First-principles data

YScS3 in Pnma; r²SCAN; calculated direct gap Eg^dir 2.26 eV
Cl3K2Tl in Cmmm; HSE; calculated direct gap Eg^dir 4.54 eV; calculated fundamental gap including spin–orbit effects 3.47 eV